Calculations on orthorhombic Ag2Br3Rb in Cmcm, no. 63 with r²SCAN+rVV10 yield an effective mass of electrons along the crystallographic b axis of 0.32 mₑ, an effective mass of electrons along the crystallographic a axis of 0.36 mₑ and an electron effective mass along c of 0.42 mₑ.
With DFT (r2SCAN), we obtain for triclinic CuLi2O12P4 in P-1, no. 2 an electron effective mass along an axis tilted 12 degrees from [1−10] of 14 mₑ.
With r²SCAN+rVV10, we obtain for monoclinic K2PbTe4Th in P2/m, no. 10 an effective mass of electrons along the crystallographic b axis of 0.47 mₑ, a [101]-direction electron mass of 0.76 mₑ and an electron effective mass along an axis tilted 4 degrees from [10−1] of 14 mₑ.
Calculations on CsSrNdBr6 in P-31c with r²SCAN+rVV10 yield an effective mass of electrons in the (001) plane of 9.7 mₑ and an electron effective mass along c of 13 mₑ.
With r²SCAN+U, we obtain for tetragonal CoO4Sb2 in P4_2/m, no. 84 an effective mass of electrons in the (001) plane of 4.1 mₑ and an electron effective mass along c of 0.49 mₑ.
Calculations on Tl2Ag2ZrSe4 in C2/m with r²SCAN+rVV10 yield an effective mass of electrons along the crystallographic b axis of 0.23 mₑ, an electron effective mass along an axis tilted 19 degrees from [10−1] of 1.0 mₑ and an electron effective mass along an axis tilted 18 degrees from [101] of 1.9 mₑ.
With r²SCAN+rVV10, we obtain for triclinic C20H16N2O in P-1, no. 2 an electron effective mass along an axis tilted 20 degrees from [01−1] of 9.1 mₑ and an electron effective mass along an axis tilted 9 degrees from [011] of 15 mₑ.
Calculations on triclinic C18H17NO3S in P-1, no. 2 with r²SCAN+rVV10 yield an effective mass of electrons along the crystallographic a axis of 1.3 mₑ and an electron effective mass along an axis tilted 9 degrees from [111] of 29 mₑ.
With DFT (r2SCAN), we obtain for K3PdIn3O8 in R-3m an effective mass of electrons in the (001) plane of 0.89 mₑ and an electron effective mass along c of 2.6 mₑ.
With r²SCAN+rVV10, we obtain for monoclinic C14H10Cl4Fe2N8 in P2_1/c, no. 14 an electron effective mass along c of 9.4 mₑ.
Calculations on triclinic C14H15ClO2S in P-1, no. 2 with r²SCAN+rVV10 yield a me* at 2° from a of 2.1 mₑ, an electron effective mass at 6° from the b axis of 6.6 mₑ and an electron effective mass at 6° from the normal to the ab plane of 25 mₑ.
Calculations on orthorhombic LiO4ScV in Imma, no. 74 with r²SCAN+U yield an effective mass of electrons along the crystallographic a axis of 1.3 mₑ, an electron effective mass along c of 1.6 mₑ and an effective mass of electrons along the crystallographic b axis of 2.5 mₑ.
Calculations on monoclinic FInSe in C2/m, no. 12 with r²SCAN+rVV10 yield an effective mass mn* for electrons 6° away from the c axis of 0.22 mₑ, a CB effective mass me* at 6° from the a* direction of 0.26 mₑ and an effective mass of electrons along the crystallographic b axis of 0.28 mₑ.
Calculations on monoclinic B2Na2S7 in C2/c, no. 15 with DFT (r2SCAN) yield a CB effective mass me* at 12° from the a* direction of 0.36 mₑ, an effective mass mn* for electrons 12° away from the c axis of 1.9 mₑ and an effective mass of electrons along the crystallographic b axis of 7.0 mₑ.
Calculations on Cs2Ag2TiTe4 in C222 with r²SCAN+rVV10 yield an effective mass of electrons along the crystallographic a axis of 0.71 mₑ, an effective mass of electrons along the crystallographic b axis of 0.97 mₑ and an electron effective mass along c of 1.1 mₑ.
Calculations on tetragonal ordered Ba0.5Ca0.5Te2 in P4/nbm, no. 125 with r²SCAN+rVV10 yield an effective mass of electrons in the (001) plane of 0.35 mₑ and an electron effective mass along c of 2.6 mₑ.